PET-OMat-S (machine-learned potential) predicts that A15 V3Pt in Pm-3n has a volume of the conventional unit cell of 111.3 Å³ and a number of formula units Z of 2.